Calculated properties

r2SCANh, of the electrons alone, at long wavelengths predicts that NaN3 in R-3m has a birefringence δ of 0.400 and a refraction index of 1.501. When it is measured, the size of the birefringence is 0.36 (at 589 nm) and the refractive index is 1.52 (along c).

r2SCAN, of the electrons alone, at long wavelengths predicts that InGeTe3 in R-3 has a birefringence δ of 0.910 and a refraction index of 3.274.